Crystal & Symmetry & Case & measured & Theory & Remark & Result \\
\hline
GaCa$_{2}$N & Cmcm & - & - & r²SCAN & - & width of the hyperbolic frequency range 1.13 eV; mean imaginary dielectric constant ε₂ due to interband transitions at wavelengths of 800 to 2500 nm 18 \\
AgPt$_{2}$Y & I4/mmm & - & - & r²SCAN & - & ⟨V$_{Bader}$⟩(Y) 13.0 Å^3; ⟨V$_{Bader}$⟩(Pt) 21.4 Å^3; ⟨V$_{Bader}$⟩(Ag) 16.8 Å^3 \\
Au$_{2}$Se$_{4}$O$_{11}$ & C2/c & samarium incorporated on the gold sublattice, 4c (0.25, 0.25, 0) & - & r2SCAN with HSE06 band edges & - & number of unpaired electrons outside 4f shells in charge state +1 1; number of unpaired electrons outside 4f shells in charge state 0 0.00 \\
ThSF$_{2}$ & Pmmn & - & - & HSE & - & computed direct gap E$_{g}$^dir 4.01 eV; computed electronic band gap E$_{g}$ with SOC included 4.04 eV; computed lowest direct energy gap with spin–orbit effects 4.04 eV \\
AuF & I41/amd & - & - & r²SCAN & - & effective hole mass parallel to the ab plane 1.9 m0; hole effective mass along the c axis 1.5 m0 \\
TaHfMn$_{2}$O$_{8}$ & Cmmm & - & - & r2SCAN+U & - & net magnetic moment μ 0.00 μB per atom \\
NaNO & P2$_{1}$/c & - & NaNO (phase not stated): density = 2.47 g/cm³ & r²SCAN & - & shear modulus G 21.9 GPa; Young's modulus 56.6 GPa; Poisson's ratio 0.29; volumetric mass density 2.54 g/cm³; bulk modulus under hydrostatic loading 43.5 GPa; universal anisotropy index A^U 0.89 \\
MoW$_{6}$V$_{5}$ & Immm & - & - & r²SCAN & - & ΔH$_{f}$ -0.09 eV per atom \\
α-Al$_{2}$O$_{3}$ & - & - & electronic permittivity = 3.1 (single crystal, 300 K) & GGA-PBE & - & high-frequency dielectric constant 3.27 \\
NiGd & Cmcm & - & saturation moment per atom = 3.7 μB (bulk magnetization) & optB86b-vdW & in its own antiferromagnetic order & net magnetic moment μ 0.00 μB per atom \\
Ga$_{2}$In$_{2}$STe$_{3}$ & P3m1 & - & - & BEEF-vdW & - & ΔH$_{f}$ -0.40 eV per atom \\
In$_{2}$CaP$_{2}$ & P6$_{3}$/mmc & - & - & r2SCAN + SOC & The undoped crystal's own electrons and holes change the coefficient by 10 μV/K or more up to 10¹⁸ per cm³ at 900 K, and the second set's often at heavier doping and lower temperature too. Those values hang on the gap, and on giving electrons and holes the same relaxation time. r2SCAN usually makes a gap too narrow & S$_{undoped}$(600 K) with DOS scattering 396 μV/K; S$_{undoped}$(900 K) with DOS scattering 324 μV/K \\